DFT results

r2SCAN meta-GGA predicts that Ti3Ir2Pt (space group P4/mmm) has a wavenumber of the lowest-lying optical phonon at the Brillouin zone centre (negative if imaginary) of 63.34 cm-1. Hartree-Fock predicts that Pb2Sb2O7 (space group C2/m) has a wavenumber of the lowest-lying optical phonon at the Brillouin zone centre (negative if imaginary) of 36.64 cm-1. DFT (PBEsol) gives PdTaGe2 (space group P4/nmm) a wavenumber of the lowest-lying optical phonon at the Brillouin zone centre (negative if imaginary) of 81.28 cm-1, a phonon-induced electrical resistivity parallel to the basal plane at room temperature of 43.05 μΩ·cm, a c-axis electron-phonon resistivity at room temperature of 101.6 μΩ·cm, a dimensionless electron–phonon coupling λel-ph of 0.446 and an electron mean free path at room temperature of 5.073 nm. DFT-LDA gives InSbSe2 (space group R-3m) a wavenumber of the lowest-lying optical phonon at the Brillouin zone centre (negative if imaginary) of 66.80 cm-1. PET-OMat-S (machine-learned potential) gives Fe2TaZr (space group P4/mmm) a wavenumber of the lowest-lying optical phonon at the Brillouin zone centre (negative if imaginary) of 93.02 cm-1. r2SCAN meta-GGA gives PbCdF6 (space group R-3) (on the lattice of MgPbF6) a wavenumber of the lowest-lying optical phonon at the Brillouin zone centre (negative if imaginary) of 81.82 cm-1. MACE-MPA-0 (machine-learned potential) predicts that Al2In4NP5 (space group Pm) has a wavenumber of the lowest-lying optical phonon at the Brillouin zone centre (negative if imaginary) of 55.69 cm-1. MACE-MPA-0+D3(BJ) (machine-learned potential) gives NaFeO6I (space group P312) a wavenumber of the lowest-lying optical phonon at the Brillouin zone centre (negative if imaginary) of 151.8 cm-1. HISS gives CuPdEu2P2 (space group P-6m2) a wavenumber of the lowest-lying optical phonon at the Brillouin zone centre (negative if imaginary) of 72.49 cm-1. SevenNet-l3i5 (machine-learned potential) predicts that Pb2SSe (space group I4_1/amd) (at 3 GPa) has a wavenumber of the lowest-lying optical phonon at the Brillouin zone centre (negative if imaginary) of 33.79 cm-1. DFT (PBEsol) gives SnCd3 (space group Pm-3m) a wavenumber of the lowest-lying optical phonon at the Brillouin zone centre (negative if imaginary) of 49.92 cm-1, a dimensionless electron–phonon coupling λel-ph of 1.029 and an electron mean free path at room temperature of 6.058 nm. MACE-MPA-0 (machine-learned potential) predicts that Pb3La6O2 (space group I4/mmm) (on the lattice of La6Sn3O2) has a wavenumber of the lowest-lying optical phonon at the Brillouin zone centre (negative if imaginary) of 32.18 cm-1.